DFT results

LaYGe$_{2}$ in Amm2 | optPBE-vdW | formation energy from the elements: -0.84 eV atom⁻¹
Pd$_{3}$PtGe$_{4}$ in Pm | PET-MAD-S 1.6 (machine-learned potential) | softest optical mode frequency at q = 0 (negative if unstable): 71.51 cm⁻¹
Sr$_{5}$Ga$_{5}$Si in P$\bar{6}$m2 | DFT (r2SCAN) | plasma frequency ω$_{p}$: 2.53 eV | v$_{F}$,rms: 4.47 ×10⁵ m/s | resistivity–mean free path product (ρλ): 36.1 ×10⁻¹⁶ Ω m² | minimum unscreened plasma frequency: 2.05 eV | largest principal plasma frequency: 2.74 eV | product of resistivity and electron mean free path along the most favourable axis: 31.8 ×10⁻¹⁶ Ω m²
RbCr(SO$_{4}$)$_{2}$ in P$\bar{3}$ | r²SCAN+U | electric field gradient V$_{zz}$ at Rb: 4.16 ×10²¹ V/m² | Rb quadrupolar asymmetry parameter η$_{Q}$: 0.00 | size of the Rb NMR quadrupolar coupling C$_{Q}$: 13.4 MHz | highest nuclear quadrupole resonance frequency of rubidium: 6.71 MHz | electric field gradient V$_{zz}$ at Cr: -0.81 ×10²¹ V/m² | Cr quadrupolar asymmetry parameter η$_{Q}$: 0.00
BaNi$_{4}$As$_{3}$ in P4/mmm | DFT (r2SCAN) | plasma frequency ω$_{p}$: 4.11 eV | v$_{F}$,rms: 4.31 ×10⁵ m/s | resistivity–mean free path product (ρλ): 12.9 ×10⁻¹⁶ Ω m² | minimum unscreened plasma frequency: 1.64 eV | largest principal plasma frequency: 4.89 eV | product of resistivity and electron mean free path along the most favourable axis: 9.12 ×10⁻¹⁶ Ω m²
Cu3Pd13S7 in R3m | RPBE | adsorption energy of atomic hydrogen at the GGA-RPBE level: -0.22 eV | *OOH adsorption energy ΔE from RPBE: 3.351 eV | RPBE adsorption energy of H relative to that of OOH: -3.58 eV
Ba$_{2}$La$_{2}$CoTe$_{2}$O$_{12}$ in R$\bar{3}$, at 600 K | r²SCAN+U | lattice contribution to the thermal conductivity along a within one grain of size 100 nm: 1.4 W m-1 K-1 | lattice thermal conductivity κ$_{L}$ of an individual 100 nm crystallite along the b axis: 1.4 W m-1 K-1 | c-axis κ$_{ph}$ within one 100 nm crystallite: 1.1 W m-1 K-1
NbVS$_{4}$ in Cmm2 | r²SCAN+rVV10 | volume: 19.0 A^3/atom
Zn$_{2}$Cr$_{3}$O$_{8}$ in P6$_{3}$mc | r²SCAN+U | ∂E$_{g}$/∂p: -5.9 meV/GPa | calculated V(dE_g/dV): 0.97 eV | calculated slope of the minimum direct gap vs. ln(V/V$_{0}$): 0.58 eV | logarithmic derivative of the magnetic moment with respect to volume: 0.53 | B: 163 GPa
Ca$_{6}$HfO$_{8}$ in Fm$\bar{3}$m | hybrid DFT (HSE06) | net magnetic moment μ: 0.00 μ_B/atom
Cu2RhO2F in P21/m | r²SCAN+U | formation energy from the elements: -1.01 eV atom⁻¹
SrScCmO$_{4}$ in Cmc2$_{1}$ | DFT (r2SCAN) | electron effective mass for density of states calculations: 0.91 m₀ | N$_{C}$ (300 K): 2.2e+19 cm^-3 | splitting between the lowest CB and the next like-spin CB: 0.03 eV | hole mass: 11 m₀ | hole DOS effective mass: 7.4 m₀ | VB effective density of states at room temperature: 5e+20 cm^-3
Li$_{4}$CuNBrCl in Imm2 | hybrid DFT (HSE06) | calculated band gap: 2.42 eV
Sc$_{3}$GaO$_{6}$ in Cmc2$_{1}$ | DFT (r2SCAN) (remark: signs depend on the cell's orientation) | piezoelectric modulus e$_{15}$: 0.38 C/m² | piezoelectric modulus e$_{24}$: 0.58 C/m² | piezoelectric modulus e$_{31}$: -0.07 C/m² | piezoelectric modulus e$_{32}$: -0.06 C/m² | piezoelectric modulus e$_{33}$: 0.54 C/m²
CaPd$_{2}$Pt in R$\bar{3}$m | DFT (r2SCAN) | N(E$_{F}$) including spin-orbit coupling: 0.70 per eV per atom
C2/m MgMoO$_{4}$(110)/P4$_{2}$/mnm MgH$_{2}$(101) heterointerface | r²SCAN+rVV10 with HSE06 band edges | VBO (film relative to the substrate): -1.66 eV | CBO (film relative to the substrate): -1.42 eV
BaRu$_{2}$GeP in I4mm | DFT (PBEsol) | ρ(300 K): 21.8 μΩ cm
Sr$_{2}$MnPd$_{3}$Sn$_{4}$ in P$\bar{4}$m2 | DFT (r2SCAN) | volume: 23.6 A^3/atom
Tl3VO4 in I-43m | HSE06 with spin-orbit coupling where it matters, averaged at 300 K, over all directions | average hole effective mass (HSE06): 1.88 m₀
NbVPd$_{6}$ in P4/mmm | DFT (r2SCAN) | bulk modulus: 192 GPa
Cs$_{6}$H$_{2}$BrF$_{3}$ in C2/m | r²SCAN+rVV10 | m$_{e}$* along b: 0.58 m₀ | electron effective mass at 19° from the c axis: 1.0 m₀ | electron effective mass m* along a direction tilted 19° from the reciprocal axis a*: 1.2 m₀
Ba$_{2}$Ca$_{3}$Zn$_{2}$ in Cmmm | DFT (r2SCAN) | size of the Zn NMR quadrupolar coupling C$_{Q}$: 1.05 MHz | highest nuclear quadrupole resonance frequency of zinc: 0.296 MHz
SrP$_{7}$ in P2$_{1}$/c | DFT (r2SCAN) | static ε$_{r}$: 11.1
LuPS$_{4}$ in P2$_{1}$/c | r²SCAN+rVV10 | electric field gradient V$_{zz}$ at Lu: -6.66 ×10²¹ V/m² | Lu quadrupolar asymmetry parameter η$_{Q}$: 0.62 | size of the Lu NMR quadrupolar coupling C$_{Q}$: 562 MHz | highest nuclear quadrupole resonance frequency of lutetium: 116 MHz | electric field gradient V$_{zz}$ at P: -1.90 ×10²¹ V/m² | P quadrupolar asymmetry parameter η$_{Q}$: 0.52
AgBiPdSe3 in P212121 | r²SCAN with spin–orbit coupling | valence-band spin-splitting energy: 27 meV | spin-orbit-induced spin splitting in the conduction band: 110 meV
Zr2PdZn16 in R3m | DFT (r2SCAN) (remark: metallic, and in good metals electrons carry most of the heat) | B/G ratio: 1.80 | compressional wave velocity: 5.04 km/s | sound velocity v$_{T}$ (shear mode): 2.85 km/s | Debye-averaged speed of sound: 3.17 km/s | Debye temperature θ$_{D}$: 385 K | theoretical minimum κ$_{L}$: 1.0 W m-1 K-1
perovskite YScO$_{3}$, Sc$_{\mathrm{i}}$ defect | r²SCAN with HSE06 band edges (remark: further charges may be stable) | (3+/2+) thermodynamic transition level above the valence band edge: 4.24 eV | (3+/2+) thermodynamic transition level below the conduction band edge: 2.09 eV | (2+/1+) thermodynamic transition level above the valence band edge: 4.62 eV | (2+/1+) thermodynamic transition level below the conduction band edge: 1.71 eV | (1+/0) thermodynamic transition level above the valence band edge: 5.25 eV | (1+/0) thermodynamic transition level below the conduction band edge: 1.08 eV
TiSn$_{4}$O$_{10}$ in P$\bar{1}$ | r²SCANh | calculated band gap: 3.63 eV
BaZn$_{2}$O$_{3}$ in Immm | DFT (r2SCAN) | ⟨ħω_LO⟩: 54 meV
Ag2Ta4O11 in R-3c, W on Ta's site, site 6b at 0 0 0 | DD-RSH-CAM | (1+/0) thermodynamic transition level above the valence band edge: 3.58 eV | (1+/0) thermodynamic transition level below the conduction band edge: 1.51 eV | (0/1−) thermodynamic transition level above the valence band edge: 3.88 eV | (0/1−) thermodynamic transition level below the conduction band edge: 1.22 eV | (1−/2−) thermodynamic transition level above the valence band edge: 4.40 eV | (1−/2−) thermodynamic transition level below the conduction band edge: 0.69 eV
LiSb3O4Cl2 in Amm2, +3% biaxial strain in the (100) plane | DFT (r2SCAN) | volume: 17.4 A^3/atom
CaFe4(PO4)4 in P1 | r²SCAN+U | Curie–Weiss temperature: -63 K